Compound	Space group	Functional	Result
CdCoTa$_{2}$O$_{7}$	Ima2, #46	PBE+U	volume of the conventional unit cell (44 atoms) 569.8 Å³
C5H12CuIN2S	P-1	r²SCAN+rVV10	volume of the conventional unit cell (44 atoms) 478.3 Å³
Nb$_{4}$WC$_{2}$N$_{3}$	P$\bar{6}$m2, #187	PBEsol	unit-cell volume 106.9 Å³; number of formula units Z 1
CoAl$_{5}$	P4/mmm, #123	PBE	unit-cell volume (6 atoms) 89.01 Å³